Crystal; Functional; Remark; k_min(300 K) in the Cahill-Pohl model [W m⁻¹ K⁻¹]; Cahill–Pohl κ_min(T → ∞) [W m⁻¹ K⁻¹]; Speed of sound (longitudinal) [km s⁻¹]; Shear wave velocity [km s⁻¹]
amorphous In₁₆P₁₂Te₇₂ (at.%); r²SCAN+rVV10; "a learned potential made the glass; its conductivities tend to be high"; 0.25; 0.25; 2.27; 1.24